Simulation summary

1. Hf₇TiO₁₆ in P1: DFT-r2SCAN largest thickness-shear coupling k² 18.6 %, largest thin-film piezoelectric coefficient e31,f 4.10 C m⁻², energy harvesting figure of merit in the optimum orientation 60.0 GPa
2. TbInO₃ in P6₃cm: DFT-r2SCAN largest thickness-shear coupling k² 0.0 %, largest thin-film piezoelectric coefficient e31,f 0.05 C m⁻², energy harvesting figure of merit in the optimum orientation 0.02 GPa
3. CaNbSi2O7 in C2: r2SCAN and HSE06 largest thickness-shear coupling k² 4.6 %, largest thin-film piezoelectric coefficient e31,f 0.73 C m⁻², energy harvesting figure of merit in the optimum orientation 4.6 GPa
4. NaLiB4O7 in Fdd2: DFT-r2SCAN largest thickness-shear coupling k² 9.4 %, largest thin-film piezoelectric coefficient e31,f 0.80 C m⁻², energy harvesting figure of merit in the optimum orientation 11.8 GPa
5. defect chalcopyrite CdGa₂Se₄: r2SCAN+rVV10 and r2SCAN largest thickness-shear coupling k² 1.3 %, largest thin-film piezoelectric coefficient e31,f 0.19 C m⁻², energy harvesting figure of merit in the optimum orientation 0.43 GPa
6. SiC in P6₃mc: DFT-r2SCAN largest thickness-shear coupling k² 0.0 %, largest thin-film piezoelectric coefficient e31,f 0.02 C m⁻², energy harvesting figure of merit in the optimum orientation 0 GPa
7. InSbTe₃ in R3m: r2SCAN+rVV10 and r2SCAN largest thickness-shear coupling k² 47.1 %, largest thin-film piezoelectric coefficient e31,f 4.63 C m⁻², energy harvesting figure of merit in the optimum orientation 16.3 GPa
8. YBi3Cr4O12 in Pm: r2SCAN+U and HSE06 largest thickness-shear coupling k² 1.2 %, largest thin-film piezoelectric coefficient e31,f 0.93 C m⁻², energy harvesting figure of merit in the optimum orientation 1.9 GPa
9. Cd₄TeSe₃ in R3m: r2SCAN+rVV10 and r2SCAN largest thickness-shear coupling k² 1.6 %, largest thin-film piezoelectric coefficient e31,f 0.20 C m⁻², energy harvesting figure of merit in the optimum orientation 0.4 GPa
10. Sm₃FeAlS₇ in P6₃: r2SCAN and PBEsol+U largest thickness-shear coupling k² 6.0 %, largest thin-film piezoelectric coefficient e31,f 0.65 C m⁻², energy harvesting figure of merit in the optimum orientation 2.5 GPa
11. NbRhGe in F4̄3m: DFT-r2SCAN largest thickness-shear coupling k² 0.1 %, largest thin-film piezoelectric coefficient e31,f 0.13 C m⁻², energy harvesting figure of merit in the optimum orientation 0.06 GPa
12. InGaN₂ in I4̄2d: DFT-r2SCAN largest thickness-shear coupling k² 2.4 %, largest thin-film piezoelectric coefficient e31,f 0.59 C m⁻², energy harvesting figure of merit in the optimum orientation 3.2 GPa
13. Y₆MnSi₂S₁₄ in P3: r2SCAN and PBEsol+U largest thickness-shear coupling k² 21.7 %, largest thin-film piezoelectric coefficient e31,f 1.78 C m⁻², energy harvesting figure of merit in the optimum orientation 13.7 GPa
14. CrPTe in P2₁3: r2SCAN and PBEsol+U largest thickness-shear coupling k² 0.0 %, largest thin-film piezoelectric coefficient e31,f 0.04 C m⁻², energy harvesting figure of merit in the optimum orientation 0.01 GPa
15. IrTaO4 in I41md: DFT-r2SCAN largest thickness-shear coupling k² 2.8 %, largest thin-film piezoelectric coefficient e31,f 0.97 C m⁻², energy harvesting figure of merit in the optimum orientation 4.6 GPa
16. GaAlTeO₆ in P4₂nm: DFT-r2SCAN largest thickness-shear coupling k² 0.0 %, largest thin-film piezoelectric coefficient e31,f 0.03 C m⁻², energy harvesting figure of merit in the optimum orientation 0.01 GPa